Calculated properties

[BEEF-vdW] NbW4 in P-1: volume of the conventional unit cell = 82.58 Å³, number of atoms in the cell = 5